Simulation summary

With r2SCAN, we obtain for MgZnO2 (I41/amd) a unit-cell volume of 152.2 Å³ and a number of formula units Z of 4.